Calculated properties

| Compound | Space group | Functional | Remark | Result |
|---|---|---|---|---|
| monoclinic PdGa8Ge3Br32 | C2/m | HSE06+D3 | the magnetic order is undecided | total spin moment 2.00 μB per formula unit |
| orthorhombic MgMoO4 | Pna21 | r2SCAN+U | - | net moment per formula unit 0.00 μB |
| tetragonal ScTaAl2 | P4/mmm | r2SCAN | the magnetic order is undecided | magnetic moment per formula unit 0.00 μB |
| monoclinic GdPtF7 | P21/c | r2SCAN | - | net magnetic moment 0.00 μB/formula unit |